* CuMg2GaS4 (I-42m): r²SCAN root-mean-square displacement of Cu along one axis at 298 K 0.132 Å, root-mean-square displacement of Mg along one axis at 298 K 0.107 Å, root-mean-square displacement of Ga along one axis at 298 K 0.095 Å, root-mean-square displacement of S along one axis at 298 K 0.097 Å
* MgMnGe2O6 (C2/c): r2SCAN+U root-mean-square displacement of Mg along one axis at 298 K 0.074 Å, root-mean-square displacement of Mn along one axis at 298 K 0.081 Å, root-mean-square displacement of Ge along one axis at 298 K 0.064 Å, root-mean-square displacement of O along one axis at 298 K 0.080 Å
* Pr3WO6(BO3) (P63): r²SCAN root-mean-square displacement of Pr along one axis at 298 K 0.068 Å, root-mean-square displacement of W along one axis at 298 K 0.060 Å, root-mean-square displacement of B along one axis at 298 K 0.074 Å, root-mean-square displacement of O along one axis at 298 K 0.089 Å
* scandium iodide (ScI3) (R-3): r2SCAN+rVV10 root-mean-square displacement of Sc along one axis at 298 K 0.132 Å, root-mean-square displacement of I along one axis at 298 K 0.144 Å
* Gd2GeO5 (P21/c): r²SCAN root-mean-square displacement of Gd along one axis at 298 K 0.070 Å, root-mean-square displacement of Ge along one axis at 298 K 0.066 Å, root-mean-square displacement of O along one axis at 298 K 0.090 Å
* MnSc2TeO8 (Cmmm): r2SCAN+U root-mean-square displacement of Mn along one axis at 298 K 0.055 Å, root-mean-square displacement of Sc along one axis at 298 K 0.064 Å, root-mean-square displacement of Te along one axis at 298 K 0.051 Å, root-mean-square displacement of O along one axis at 298 K 0.074 Å
* delta′-niobium nitride: r²SCAN root-mean-square displacement of Nb along one axis at 298 K 0.042 Å, root-mean-square displacement of N along one axis at 298 K 0.057 Å
* CrNb2S6 (C2/m): r2SCAN+rVV10 root-mean-square displacement of Cr along one axis at 298 K 0.091 Å, root-mean-square displacement of Nb along one axis at 298 K 0.114 Å, root-mean-square displacement of S along one axis at 298 K 0.094 Å